Task: estimate the DFT (r2SCAN) result for chernovite-(Y) (yttrium arsenate).
Answer: formation energy -2.62 eV per atom